Simulation summary

Within r²SCAN, a (110)-oriented surface of tetragonal Zr4Al [I4/m, No. 87] (19.8 Å film) is found to have a density of electronic states g(E) within roughly 0.2 eV on either side of the Fermi level of 1.267 states/eV per atom. Within LDA, tetragonal ZrCoNiSi2 [I-4m2, No. 119] (-2% uniaxial strain along [001]) is found to have a density of electronic states g(E) within roughly 0.2 eV on either side of the Fermi level of 0.674 states/eV per atom, a spin polarization near the Fermi level of -7.62 % and a largest on-site spin moment of 0.497 Bohr magnetons. Within HSE06, YAlSi [Cmcm] is found to have a density of electronic states g(E) within roughly 0.2 eV on either side of the Fermi level of 0.228 states/eV per atom. Within PBEsol, rhombohedral CdNi [R-3m, No. 166] is found to have a density of electronic states g(E) within roughly 0.2 eV on either side of the Fermi level of 0.869 states/eV per atom, a free-carrier plasma energy averaged over all directions of 4.559 eV, an ab-plane unscreened plasma frequency of 4.404 eV, a ħω_p,c of 4.855 eV, a directionally averaged resistivity–mean free path product of 9.068 10⁻¹⁶ Ω m² and an in-plane ρ_0 × λ (⊥ c) of 9.087 10⁻¹⁶ Ω m². Within LDA, hexagonal SnGe [P-6m2, No. 187] (+1.5% uniaxial strain along [0001]) is found to have a density of electronic states g(E) within roughly 0.2 eV on either side of the Fermi level of 0.043 states/eV per atom, a ΔE vs. the undeformed cell of 2.312 meV atom⁻¹ and a longitudinal stress in uniaxial tension (+) or compression (−) of 1.791 GPa. Within AM05, tetragonal SrCaLi [P4/nmm, No. 129] (remark: doubtful) is found to have a density of electronic states g(E) within roughly 0.2 eV on either side of the Fermi level of 1.054 states/eV per atom. W2VSi2 [P4/mbm] was studied in r2SCAN+SOC, where its density of electronic states g(E) within roughly 0.2 eV on either side of the Fermi level equals 0.732 states/eV per atom. tetragonal Fe3CoPt4 [P4/mmm, No. 123] was studied in WC, where its density of electronic states g(E) within roughly 0.2 eV on either side of the Fermi level equals 0.800 states/eV per atom, its spin polarization near the Fermi level equals -54.11 % and its largest on-site spin moment equals 2.965 Bohr magnetons. Within mBEEF, a (101)-oriented surface of tetragonal Zr4PtSi [P4/mcc, No. 124] (8.3 Å film) is found to have a density of electronic states g(E) within roughly 0.2 eV on either side of the Fermi level of 0.978 states/eV per atom. tetragonal Y3PdZn2 [P4/mmm, No. 123] was studied in r²SCAN, where its density of electronic states g(E) within roughly 0.2 eV on either side of the Fermi level equals 0.627 states/eV per atom, its free-carrier plasma energy averaged over all directions equals 3.973 eV, its ab-plane unscreened plasma frequency equals 4.297 eV, its ħω_p,c equals 3.228 eV, its directionally averaged resistivity–mean free path product equals 15.07 10⁻¹⁶ Ω m² and its in-plane ρ_0 × λ (⊥ c) equals 13.17 10⁻¹⁶ Ω m². Within r²SCAN, triclinic CuNb2S5O [P1, No. 1] is found to have a density of electronic states g(E) within roughly 0.2 eV on either side of the Fermi level of 0.266 states/eV per atom. Within r²SCAN, AuCuIn2Pb4 [P3m1] (on the lattice of AuCuIn2Sn4) (remark: doubtful) is found to have a density of electronic states g(E) within roughly 0.2 eV on either side of the Fermi level of 0.350 states/eV per atom. A thin (001)-oriented layer of BaCuSe2 (about 9 Å thick (on the ordered crystal's own axes), with Te for the outermost Se) was studied in PBEsol, where its density of electronic states g(E) within roughly 0.2 eV on either side of the Fermi level equals 0.439 states/eV per atom. Within TPSS, tetragonal SnGeN2 [I-42d, No. 122] is found to have a density of electronic states g(E) within roughly 0.2 eV on either side of the Fermi level of 0.063 states/eV per atom. cubic NbO [Pm-3m, No. 221] (+1% biaxial strain in the (110) plane) was studied in r²SCAN, where its density of electronic states g(E) within roughly 0.2 eV on either side of the Fermi level equals 0.341 states/eV per atom, its ΔE vs. the undeformed cell equals 3.804 meV atom⁻¹ and its mean in-plane normal stress in the tension-positive convention equals 4.817 GPa. cubic W3Nb [Pm-3n, No. 223] was studied in LDA (VWN) (remark: doubtful), where its density of electronic states g(E) within roughly 0.2 eV on either side of the Fermi level equals 0.691 states/eV per atom. hexagonal Pd2AgCu2In [P-6m2, No. 187] (at 8 GPa) was studied in HSE06, where its density of electronic states g(E) within roughly 0.2 eV on either side of the Fermi level equals 0.245 states/eV per atom. Within r2SCAN+rVV10, fluorite-type CoSi2 [Fm-3m, No. 225] is found to have a density of electronic states g(E) within roughly 0.2 eV on either side of the Fermi level of 0.323 states/eV per atom, an avg. Fermi velocity v_F of 7.879 10⁵ m/s, a free-carrier plasma energy averaged over all directions of 6.567 eV and a directionally averaged resistivity–mean free path product of 9.307 10⁻¹⁶ Ω m². Experimentally, it has a plasma energy of 5.8 eV (optical). orthorhombic NbMoCu3Al3 [Pmm2, No. 25] (+2.4% uniaxial strain along [001]) was studied in OFR2, where its density of electronic states g(E) within roughly 0.2 eV on either side of the Fermi level equals 0.585 states/eV per atom. Au2AgCu [Cmmm] was studied in HSE03+SOC, where its density of electronic states g(E) within roughly 0.2 eV on either side of the Fermi level equals 0.250 states/eV per atom and its avg. Fermi velocity v_F equals 12.06 10⁵ m/s. Within PBEsol, Ta2Nb2AsN3 [Pmm2] (-1.6% biaxial strain in the (001) plane) is found to have a density of electronic states g(E) within roughly 0.2 eV on either side of the Fermi level of 0.229 states/eV per atom, a ΔE vs. the undeformed cell of 11.76 meV atom⁻¹ and a mean in-plane normal stress in the tension-positive convention of -9.513 GPa. MoWCo4Ni2 [Cmmm] was studied in v2-sregTM, where its density of electronic states g(E) within roughly 0.2 eV on either side of the Fermi level equals 1.125 states/eV per atom. Within LDA, monoclinic BiTe2 [C2/m, No. 12] is found to have a density of electronic states g(E) within roughly 0.2 eV on either side of the Fermi level of 0.453 states/eV per atom. tetragonal SrMgAuSi2 [I-4m2, No. 119] was studied in r²SCAN, where its density of electronic states g(E) within roughly 0.2 eV on either side of the Fermi level equals 0.225 states/eV per atom, its free-carrier plasma energy averaged over all directions equals 4.514 eV, its ab-plane unscreened plasma frequency equals 4.643 eV, its ħω_p,c equals 4.243 eV, its directionally averaged resistivity–mean free path product equals 20.79 10⁻¹⁶ Ω m² and its in-plane ρ_0 × λ (⊥ c) equals 20.36 10⁻¹⁶ Ω m². Within v2-sregTM, hexagonal V2CSb [P63/mmc, No. 194] (+4.5% biaxial strain in the (0001) plane, other dimensions held) is found to have a density of electronic states g(E) within roughly 0.2 eV on either side of the Fermi level of 0.943 states/eV per atom. Within HSE06, hexagonal Al2NiSi [P63/mmc, No. 194] (on the lattice of Mg2NiSi) is found to have a density of electronic states g(E) within roughly 0.2 eV on either side of the Fermi level of 0.505 states/eV per atom. Within r²SCAN, orthorhombic Mo3Ga4 [Immm, No. 71] (on the lattice of Nb3Ga4) is found to have a density of electronic states g(E) within roughly 0.2 eV on either side of the Fermi level of 0.865 states/eV per atom. Within PBEsol, HfZrAsP [P-6m2] is found to have a density of electronic states g(E) within roughly 0.2 eV on either side of the Fermi level of 0.244 states/eV per atom, a Voigt–Reuss–Hill shear modulus of 84.30 GPa, a Young's modulus E in the Hill approximation of 211.3 GPa, an elastic stiffness constant C11 of 214.3 GPa, an elastic stiffness constant C12 of 95.84 GPa and an elastic stiffness constant C13 of 105.3 GPa. Within r2SCAN+rVV10, tetragonal Li4In3Ga [P4/mmm, No. 123] (on the lattice of Mg4In3Ga) is found to have a density of electronic states g(E) within roughly 0.2 eV on either side of the Fermi level of 0.327 states/eV per atom. hexagonal Zr3IrCoNiAl3 [P-6, No. 174] (+2.4% biaxial strain in the (0001) plane) was studied in PBEsol, where its density of electronic states g(E) within roughly 0.2 eV on either side of the Fermi level equals 0.513 states/eV per atom and its mean in-plane normal stress in the tension-positive convention equals 2.841 GPa. cubic TiGa7 [Fm-3m, No. 225] (+0.5% biaxial strain in the (001) plane) was studied in HSEsol, where its density of electronic states g(E) within roughly 0.2 eV on either side of the Fermi level equals 0.460 states/eV per atom, its ΔE vs. the undeformed cell equals 0.328 meV atom⁻¹ and its mean in-plane normal stress in the tension-positive convention equals 0.605 GPa. Within r2SCAN+rVV10, cubic Fe7Cu [Fm-3m, No. 225] (remark: doubtful: the average over energy may be far from the value at the Fermi level itself, and can even change the other way) is found to have a density of electronic states g(E) within roughly 0.2 eV on either side of the Fermi level of 0.830 states/eV per atom.